We ran r²SCAN on a (1 1 0)-oriented surface of YAl<sub>2</sub> (yttrium dialuminide) [Fd-3m] (terminated by YAl over Al) and found that its work function φ is 3.27 eV. We ran r²SCAN on the Fe<sub>2</sub>NiGa inverse Heusler alloy(1 1 0) surface (6.0 Å slab) and found that its work function φ is 4.81 eV. When the (100) surface of C15 ZrFe2 [Fd-3m] (ending in 2 Fe over Zr) is calculated with r²SCAN, the work function φ is 3.89 eV. When the Ca<sub>3</sub>Zn<sub>2</sub>Sn<sub>4</sub>(0 0 1) surface [C2/m] (terminated by Ca over ZnSn) is calculated with r²SCAN, the work function φ is 3.09 eV. We ran r²SCAN on the NaTi<sub>5</sub>O<sub>3</sub>(0001) surface [P-3m1] and found that its work function φ is 3.92 eV. We ran r²SCAN on the (110) surface of Nb5Ge3 [I4/mcm] (ending in 2 Ge over 2 Nb) and found that its work function φ is 4.80 eV. When the GdCoSi<sub>3</sub>(1 0 1) surface [I4mm] (terminated by Si over Si and Co) is calculated with r²SCAN, the work function φ is 4.77 eV. When the Ba<sub>2</sub>MgIn<sub>7</sub>(1 0 0) surface [P-4m2] (terminated by BaMgIn<sub>3</sub> over BaIn<sub>4</sub>) is calculated with r²SCAN, the work function φ is 3.61 eV. When the (110) surface of Cu2MgSnTe4 [I-42m] (ending in Cu2Te2 over MgSnTe2) is calculated with r2SCAN+rVV10, the work function φ is 5.37 eV. When the Ag<sub>3</sub>TiSe<sub>4</sub>(1 1 0) surface [P-43m] (terminated by Se over AgTiSe<sub>2</sub>) is calculated with r2SCAN+rVV10, the work function φ is 6.32 eV. When the CaIr<sub>2</sub>C(0 0 1) surface [P4/mmm] is calculated with r²SCAN, the work function φ is 1.50 eV. When the Sc<sub>4</sub>FeCo<sub>3</sub>(1 0 0) surface [I4/mmm] (8.7 Å slab) is calculated with r2SCAN+rVV10, the work function φ is 4.17 eV. When the NbRu<sub>2</sub>RhAl<sub>2</sub>(1 1 0) surface [P4mm] (8.6 Å slab) is calculated with GAM, the work function φ is 4.43 eV. We ran r²SCAN on the (10-14) surface of Ho2Th [R-3m] and found that its work function φ is 3.32 eV. We ran r²SCAN on the AlTi<sub>2</sub>O<sub>5</sub>(0 1 1) surface [Cmcm] and found that its work function φ is 3.47 eV. When the ScAgSn(11-20) surface [P-6m2] (4.7 Å slab) is calculated with vdW-DF, the work function φ is 3.95 eV. When the Hf<sub>2</sub>RuOs(1 1 0) surface [Fm-3m] is calculated with r²SCAN, the work function φ is 4.44 eV. We ran r²SCAN on the (221) surface of TaO [Pm-3m] and found that its work function φ is 3.75 eV. When the Ti<sub>4</sub>GeSi<sub>7</sub>(1 1 0) surface [P-1] (terminated by TiGe over Si) is calculated with r²SCAN, the work function φ is 4.47 eV. We ran r²SCAN on the Ti<sub>3</sub>N(10-10) surface [P6<sub>3</sub>22] (terminated by 2 Ti over Ti<sub>2</sub>N) and found that its work function φ is 3.31 eV. When the AlZr<sub>3</sub>N<sub>2</sub>(0001) surface [P6<sub>3</sub>/mmc] (terminated by Zr over N, Zr and N) is calculated with r²SCAN, the work function φ is 4.46 eV. We ran r²SCAN on the YFe<sub>4</sub>Si(1 1 0) surface [Cmmm] (terminated by YFe over Fe) and found that its work function φ is 3.31 eV. When the (11-20) surface of Pd2Te3 [R-3] (10.6 Å film) is calculated with BEEF-vdW, the work function φ is 5.13 eV. We ran r²SCAN on the Fe<sub>2</sub>Ga(0001) surface [P6<sub>2</sub>22] and found that its work function φ is 4.75 eV.